## V6F13 (P-1)
r²SCAN+U results
volume of the conventional unit cell: 535.0 Å³
number of formula units Z: 2
volume per atom: 14.08 Å³

## La4Se3SAt4 (Cm)
rVV10 results
volume of the conventional unit cell: 927.3 Å³
number of formula units Z: 2